{"compound": "K₂NbSe₃", "space_group": "P6₃/mcm", "method": "constrained RPA (on r²SCAN's bands without spin)", "Hund's exchange JH of the frontier d bands from constrained RPA [eV]": 0.23, "energy cost of moving an electron between two ions divided by the hopping broadening of its orbitals": 1.12, "cRPA U/W ratio of the frontier d bands": 1.56, "cRPA Hubbard U for the frontier d bands [eV]": 1.9}